formula & space group & measured & functional & result \\
\hline
CaNi4P2 & P42/mnm & - & r2SCAN meta-GGA & shear modulus 81.6 GPa; Young's modulus 210 GPa; Poisson ratio 0.29; density 6.28 g/cm³; hydrostatic bulk modulus 163 GPa; universal anisotropy index 0.31 \\
orthorhombic HfRh2Sn2 & Pmmn & - & r2SCAN meta-GGA & shear modulus 42.3 GPa; Young's modulus 115 GPa; Poisson ratio 0.36; density 10.6 g/cm³; hydrostatic bulk modulus 142 GPa; universal anisotropy index 0.74 \\
Gd5Ge3O & P63/mcm & - & r2SCAN meta-GGA & shear modulus 54.1 GPa; Young's modulus 134 GPa; Poisson ratio 0.24; density 8.45 g/cm³; hydrostatic bulk modulus 84.4 GPa; universal anisotropy index 0.09 \\
Nb4SiC2 & Cmcm & - & r2SCAN meta-GGA & shear modulus 120 GPa; Young's modulus 308 GPa; Poisson ratio 0.29; density 7.37 g/cm³; hydrostatic bulk modulus 239 GPa; universal anisotropy index 0.56 \\
cubic La3Pd20Ge6 & Fm-3m & - & DFT (PBEsol) & shear modulus 34 GPa; Young's modulus 94 GPa \\
orthorhombic Sm2Ir3Ga9 & Cmcm & - & r2SCAN meta-GGA & shear modulus 79 GPa; Young's modulus 199 GPa \\
rhombohedral PtRhTe3 & R-3m & - & r2SCAN+D4 & shear modulus 23 GPa; Young's modulus 61 GPa \\
orthorhombic TiSn2 & Fddd & - & r2SCAN meta-GGA & shear modulus 37 GPa; Young's modulus 95 GPa \\
tetragonal BaAl2Te4 & P4/nbm & - & r2SCAN+rVV10 & shear modulus 15.9 GPa; Young's modulus 39.7 GPa; Poisson ratio 0.25; density 4.75 g/cm³; hydrostatic bulk modulus 25.9 GPa; universal anisotropy index 0.25 \\
monoclinic ordered NiGe0.25Si0.75 & P21/m & - & r2SCAN meta-GGA & shear modulus 84.4 GPa; Young's modulus 218 GPa; Poisson ratio 0.29; density 6.64 g/cm³; hydrostatic bulk modulus 171 GPa; universal anisotropy index 1.7 \\
K6PuO6 & R-3 & - & r2SCAN meta-GGA & shear modulus 18.1 GPa; Young's modulus 44.2 GPa; Poisson ratio 0.22; density 3.92 g/cm³; hydrostatic bulk modulus 20.5 GPa; universal anisotropy index 3.8 \\
trigonal Gd8Bi2O15 & P-3m1 & - & r2SCAN meta-GGA & shear modulus 41 GPa; Young's modulus 113 GPa \\
orthorhombic GeOsSe & Pca21 & - & r2SCAN+rVV10 & shear modulus 63 GPa; Young's modulus 166 GPa \\
CaZn(CO3)2 & R-3 & density = 3.45 g/cm³ (minrecordite, given as specific gravity) & r2SCAN meta-GGA & shear modulus 41.9 GPa; Young's modulus 111 GPa; Poisson ratio 0.32; density 3.50 g/cm³; hydrostatic bulk modulus 101 GPa; universal anisotropy index 1.4 \\
monoclinic In3Se2S2 & C2/m & - & r2SCAN+rVV10 & shear modulus 31 GPa; Young's modulus 78 GPa \\
NdBiO2Cl2 & P4/nmm & - & r2SCAN+rVV10 & shear modulus 36 GPa; Young's modulus 93 GPa \\